Simulation summary

Calculations on R-3c LaAlO3(10-14) on F-43m AlP(110) with r2SCAN+rVV10 with HSE06 band edges yield a valence offset (film less substrate) of -3.17 eV and a conduction offset (film less substrate) of -0.19 eV.

Calculations on CrMnF6 in R-3 with r2SCAN+rVV10 yield a volume of 11.4 Å³ per atom.